Simulation summary

Ag3AsO4 in P-43n | PBEsol | average DOS within approximately ±0.4 eV of the Fermi level: 0.316 states/eV per atom
In5AlP2As4 in P4mm | WC | average DOS within approximately ±0.4 eV of the Fermi level: 0.453 states/eV per atom
LaYAuSi3 in Fmmm | vdW-DF | average DOS within approximately ±0.4 eV of the Fermi level: 0.357 states/eV per atom
Fe2CoMn3 in P2/m | v2-sregTM | average DOS within approximately ±0.4 eV of the Fermi level: 1.124 states/eV per atom | maximum local spin moment: 1.539 μ_B